Simulation summary

| compound | symmetry | functional | volume per atom [Å³/atom] |
|---|---|---|---|
| tetragonal LiZn2AlS4 | I-42m, No. 121 | r2SCAN | 19.6 |